Calculated properties

Task: estimate the PET-OMat-S+D3(BJ) (machine-learned potential) result for In2Sb2SeTe5 (P1).
Answer: volume of the conventional unit cell 298.0 Å³ and number of formula units Z 1

Q: What does PET-OMat-S (machine-learned potential) give for MgZn6O7 (No. 160)?
A: The volume of the unit cell (hexagonal axes) is 519.6 Å³ and the number of formula units Z is 3.

Task: estimate the r2SCAN+U result for CaCo15(CO3)16 (R-3).
Answer: unit cell volume (hexagonal axes) 2287 Å³, number of formula units Z 3 and volume per atom 9.530 Å³

Task: estimate the r2SCAN+U result for Li2AgUBr8 (No. 2).
Answer: volume of the unit cell 383.8 Å³ and number of atoms in the cell 12

Q: What does PBEsol+D3 give for BSi2As (No. 122)?
A: The conventional cell volume (16 atoms) is 260.5 Å³.

Q: What does DFT-r2SCAN give for Hg4SSe2Te (No. 156)?
A: The cell volume (8 atoms) is 241.7 Å³.

Q: What does PET-MAD-S 1.6 (machine-learned potential) give for Sn (No. 194)?
A: The cell volume (8 atoms) is 284.6 Å³ and the volume per atom is 35.58 Å³.

Task: estimate the rev-vdW-DF2 result for GaVGe2 (No. 160).
Answer: unit cell volume (hexagonal axes, Z = 3) 202.8 Å³

Task: estimate the PET-OMat-S (machine-learned potential) result for 3C-SiC (No. 216).
Answer: unit-cell volume (Z = 4) 83.80 Å³ and volume per atom 10.48 Å³

Task: estimate the DFT-r2SCAN result for MgBe2N2 (P-3m1).
Answer: cell volume (5 atoms) 37.85 Å³

Q: What does DFT-r2SCAN give for KCr5Te6Se2 (No. 12)?
A: The unit cell volume is 731.1 Å³ and the number of atoms in the cell is 28.

Q: What does r2SCAN+rVV10 give for Hg6Cd11SnSe6S12 (No. 1)?
A: The unit cell volume is 950.8 Å³, the number of atoms in the cell is 36 and the volume per atom is 26.41 Å³.

Task: estimate the MACE-MPA-0 (machine-learned potential) result for InAl3N3As (No. 156).
Answer: cell volume V 115.4 Å³ and number of formula units Z 1

Q: What does MS0 give for D019 YMg3?
A: The unit cell volume (Z = 2) is 201.1 Å³.

Q: What does r2SCAN+D3(BJ) give for P2S (No. 12)?
A: The unit-cell volume (Z = 4) is 262.7 Å³.

Q: What does DFT-r2SCAN give for Cd8Zn24OTe31 (No. 160)?
A: The volume of the unit cell (hexagonal axes) is 5652 Å³, the number of formula units Z is 3 and the volume per atom is 29.44 Å³.

Q: What does SOGGA give for MoSi2-type Ti2Zn?
A: The cell volume (6 atoms) is 93.43 Å³.

Q: What does MACE-MPA-0 (machine-learned potential) give for BaMnPF (No. 129) (remark: doubtful: it relaxed to a cell whose proportions differ from the given one's by over 8%)?
A: The unit cell volume is 156.6 Å³ and the number of formula units Z is 2.

Task: estimate the DFT-PBEsol result for NiGaGe (No. 129).
Answer: volume of the conventional unit cell (Z = 2) 86.17 Å³

Q: What does DFT (LDA) give for InGa2Sb3 (No. 156)?
A: The unit cell volume is 357.6 Å³ and the number of formula units Z is 2.

Task: estimate the DFT-r2SCAN result for Mo2NiB2 (No. 71).
Answer: unit cell volume 102.2 Å³ and number of atoms in the cell 10

Task: estimate the SevenNet-0 (machine-learned potential) result for omega-Zr (P6/mmm).
Answer: conventional cell volume 69.64 Å³ and number of atoms in the cell 3

Q: What does r2SCANh give for karrooite (MgTi2O5) (Cmcm)?
A: The conventional cell volume (32 atoms) is 360.0 Å³.

Task: estimate the r2SCAN+rVV10 result for DyOCl (No. 166).
Answer: unit cell volume (hexagonal axes, 18 atoms) 342.5 Å³